BaTi$_{2}$O$_{5}$ (BT2) [Pnma], Cl dopant on an O site, 4c lattice site at (0.1, 0.25, 0.92) in reduced coordinates by DD-RSH-CAM (remark: further charges may be stable) => transition level above valence band (+1/0) 4.32 eV
Nb$_{6}$TaW [P4/mmm] by r²SCAN => field gradient Vzz (Ta) 0.05 ×10²¹ V/m², field gradient's asymmetry (Ta) 0.00, quadrupole coupling size (Ta) 4.19 MHz, highest NQR line (Ta) 0.898 MHz
MoO$_{2}$Cl$_{2}$ (dichlorodioxomolybdenum(VI)) [Cc], neutral vacancy on the Cl sublattice (site 2 of 2), 30-atom supercell by PBEsol+DMFT => largest lasting moment of a d shell in the paramagnet 0.713 μB, largest instantaneous moment of a d shell 1.669 μB
ordered Hg$_{0.5}$Cd$_{0.5}$Te [Pnma] by HSE06 => computed band gap 1.18 eV
InLa$_{2}$MgN [P4/mmm] by r²SCAN => resistivity times mean free path along worst axis 47.6 ×10⁻¹⁶ Ω m²
Br$_{6}$KNa$_{2}$Pu [R3] by r2SCAN+rVV10 => magnetisation 0.18 T
Al$_{2}$Au$_{3}$Mg [P4/mmm] by r²SCAN => permittivity at 633 nm (ε1) -29, permittivity at 633 nm (ε2) 22
RbC2N7O6 [P-1], holes by r2SCAN + SOC (remark: The holes are so heavy that they may hop rather than move in bands, which the calculation assumes) => Seebeck coefficient at 900 K (doping 1e+18 per cm³) 776 μV/K, Seebeck coefficient at 900 K (doping 1e+19 per cm³) 578 μV/K, Seebeck coefficient at 900 K (doping 1e+20 per cm³) 379 μV/K, Seebeck coefficient at 900 K (doping 1e+21 per cm³) 176 μV/K
L10 platinum manganese by r²SCAN => mean Bader basin volume (Mn) 10.2 Å³, mean Bader basin volume (Pt) 19.1 Å³
AuBrI$_{2}$Rb [C2/m] by r2SCAN + SOC => valence spin splitting 0.00 meV, valence spin splitting coefficient α 0.00 eV Å, conduction spin splitting 0.00 meV, conduction spin splitting coefficient α 0.00 eV Å
Eu$_{2}$NbO$_{7}$Sc [Imma] by r²SCAN => magnetisation 0.98 T
AgInMg$_{2}$Te$_{4}$ [I$\bar{4}$2m] by strained cells' stresses (r2SCAN+rVV10) => longitudinal modulus, as AMSET was given it 58 GPa
Ag$_{4}$Al$_{4}$O$_{3}$S$_{5}$ [P1] by HSE06 => formation energy -1.29 eV/atom
Fe2VGa [Fm-3m] by r²SCAN => elastic constant (C11) 244 GPa, elastic constant (C12) 116 GPa, elastic constant (C44) 128 GPa
C14H16N8O4Pt [P-1] by r2SCAN+rVV10 shifted to the HSE06 gap => onset of direct absorption at 1 per μm 3.81 eV, computed onset above band gap 0.42 eV, onset of direct absorption at 10 per μm 4.33 eV, direct absorption at 589 nm 0.00 per μm, efficiency of an ideal solar cell 0.5 μm thick by direct absorption 0.4 %
Cs2RhU3O12 [R-3m] by HSE06 => sizes of the largest moments within atomic spheres (Rh) 0.57 μB
BrHgI [Cmc2$_{1}$] by HSE06+BSE => binding energy of the lowest direct exciton 0.698 eV, energy of the lowest bright exciton 2.824 eV, onset of strong absorption (10 per μm) 2.731 eV, reflectance at 589 nm 15.69 %, refractive index at 589 nm 2.312
LuFe4Al8 [I4/mmm] by PBEsol+DMFT at 600 K with a fixed double counting => magnetic ions' share of the states at the poorer edge of the gap by DMFT, taken as 0 if there is no gap or a wide band sets it 0.00 %
AlCaSiZn$_{2}$ [I$\bar{4}$m2] by r²SCAN => mean Bader charge (Ca) 1.38 e, mean Bader charge (Zn) -0.76 e, mean Bader charge (Al) 1.03 e, mean Bader charge (Si) -0.89 e
AlNbO$_{3}$ [P$\bar{6}$2m] by r²SCAN => volume 10.5 Å³/atom
Nb$_{4}$Rh [Fmmm] by r²SCAN => field gradient Vzz (Rh) -8.33 ×10²¹ V/m², field gradient's asymmetry (Rh) 0.40
Al$_{2}$Pd$_{3}$Sc$_{3}$ [P6$_{3}$/mcm] by r²SCAN => formation energy -0.85 eV/atom
CaCs$_{2}$PaSe$_{4}$ [P2/m] by r2SCAN+rVV10 shifted to the HSE06 gap => computed onset above band gap 0.32 eV, onset of direct absorption at 10 per μm 4.34 eV, direct absorption at 589 nm 0.065 per μm, efficiency of an ideal solar cell 0.5 μm thick by direct absorption 9.4 %
Y3Sc7Ir4 [C2/m] by r²SCAN => volume 22.2 Å³/atom